Calculated properties

MoRu<sub>6</sub>Al<sub>5</sub> (Immm) was studied in PBEsol, where its volume of the unit cell equals 321.7 Å³ and its number of formula units Z equals 2.
Sc<sub>2</sub>MoO<sub>6</sub> (Pc) was studied in r2SCAN, where its unit cell volume (18 atoms) equals 202.5 Å³.
In2GaAlP4 (Pmm2) was studied in GFN1-xTB (tight binding), where its unit cell volume equals 190.7 Å³, its number of formula units Z equals 1 and its volume per atom equals 23.84 Å³.
Within r2SCAN, Y2NiCu (Amm2) is found to have a unit-cell volume (8 atoms) of 166.0 Å³.
Within LDA, Ag<sub>2</sub>CdGeS<sub>2</sub>Se<sub>2</sub> (Fmm2) is found to have a conventional cell volume (Z = 4) of 746.4 Å³.
Ho<sub>2</sub>Th (Immm) was studied in r2SCAN, where its unit cell volume (Z = 2) equals 187.8 Å³.
Within r2SCAN, ordered Tl<sub>4</sub>BSe<sub>3</sub>Br<sub>0.5</sub>Cl<sub>0.5</sub> (R3m) is found to have a unit cell volume (hexagonal axes, 54 atoms) of 1668 Å³ and a volume per atom of 30.88 Å³.
rock-salt NiO was studied in r2SCAN+rVV10, where its conventional cell volume (Z = 4) equals 71.52 Å³.
Hf<sub>2</sub>ZrCo<sub>2</sub>Si<sub>3</sub> (Cmcm) was studied in r2SCAN, where its conventional cell volume (Z = 4) equals 486.1 Å³.
Ti<sub>2</sub>PdNiZn<sub>2</sub>In<sub>2</sub> (P-4m2) was studied in HSE06, where its unit-cell volume equals 126.2 Å³ and its number of formula units Z equals 1.
MgTi<sub>5</sub>N<sub>6</sub> (C2/m) was studied in r2SCAN, where its unit cell volume equals 227.8 Å³, its number of atoms in the cell equals 24 and its volume per atom equals 9.490 Å³.
Within r2SCAN, NaSr<sub>2</sub>Si<sub>3</sub>O<sub>8</sub>(OH) (P-1) is found to have a unit cell volume of 421.1 Å³ and a number of atoms in the cell of 32.
GePb<sub>3</sub>C<sub>3</sub>Sn (Cm) was studied in HSE06, where its unit cell volume equals 326.6 Å³, its number of formula units Z equals 2 and its volume per atom equals 20.41 Å³.
Within rigid-ion Morse (force field), BaZn<sub>2</sub>O<sub>3</sub> (Immm) (remark: doubtful: it relaxed to a cell whose proportions differ from the given one's by over 8%) is found to have a volume of the conventional unit cell (12 atoms) of 154.6 Å³.
Within r2SCAN, AgF<sub>3</sub> (P6<sub>1</sub>22) is found to have a conventional cell volume of 337.9 Å³ and a number of atoms in the cell of 24.
Within N12, Ti<sub>3</sub>MoCo<sub>2</sub> (P4/mmm) is found to have a volume of the unit cell (6 atoms) of 81.57 Å³.